Computed values

formula & symmetry & method & remark & total magnetic moment [μB per formula unit] \\
\hline
RbScSiO4 & P31c & r2SCAN & - & 0.00 \\
ZrC7 & P-43m & r2SCAN & - & 0.00 \\
FePtPd6 & Cmcm & PBE & another spin order may be lower & 5.32 \\
Sc$_3$Te$_2$Se & R-3m, rhombohedral & r2SCAN & the magnetic order is undecided & 0.37 \\
LiAu$_3$Er$_4$ & P4/mmm, tetragonal & PBEsol & not the ground state & 10.08 \\
TaSeS$_2$ & P2$_1$/m, monoclinic & r2SCAN+D4 & - & 0.00 \\
Hg$_5$KCl$_{11}$ & C2/m, monoclinic & r2SCAN+D3 & - & 0.00 \\
CoFeB$_2$ & Amm2, orthorhombic & PBEsol & other calculations of this phase find no net moment & 0.70 \\
Bi$_2$Se$_3$ & R-3m, rhombohedral & HSE06+D3 & - & 0.00 \\
NbHf$_2$O$_6$ & P2$_1$/c, monoclinic & HSE06 & - & 0.00 \\
Co4Rh & I4/m & r2SCAN & - & 8.58 \\
KNaAg$_2$C$_2$O$_6$ & Cm, monoclinic & r2SCAN & - & 0.00 \\